First-principles data

Sr2CaAg2 (space group P4/mbm) / r2SCAN+D4 / density of states N(E) averaged over approximately E_F ± 0.4 eV 0.638 states/eV per atom
C₆H₈N₂O₄ (space group #14) / HSE / calculated direct gap E_g^dir 2.88 eV / calculated E_g^SOC 2.83 eV
(ZnO)₀.₄₇(SiO₂)₀.₂₁(SnO₂)₀.₁₇(WO₃)₀.₁₅ glass / r2SCAN+rVV10 (remark: a learned potential made the glass) / harmonic lattice specific heat C_V at 100 K 0.196 kJ/(kg K) / harmonic lattice specific heat C_V at 150 K 0.281 kJ/(kg K) / harmonic lattice specific heat C_V at 200 K 0.347 kJ/(kg K) / harmonic lattice specific heat C_V at 250 K 0.397 kJ/(kg K) / harmonic lattice specific heat C_V at 300 K 0.436 kJ/(kg K) / harmonic lattice specific heat C_V at 400 K 0.489 kJ/(kg K)
AlGaAs₂(001) with a La₂Sb overlayer / r²SCAN / specific interface energy γ_i -1.28 J/m^2